DFT results

| crystal | space group | functional | remark | energy of mixing from In and Sn in the I4/mmm structure [meV/atom] |
|---|---|---|---|---|
| tetragonal intermetallic InSn | P4/mmm | PBE+D3(BJ) | doubtful: the cell and its end members may not have kept one structure | -0.011 |